Compound & Symmetry & Theory & λ_dip (reflectance) [nm] & Reflectivity at the dip [%] \\
\hline
Y3AuAl3Sn2 & P-62m & DFT-r2SCAN & 420 & 49 \\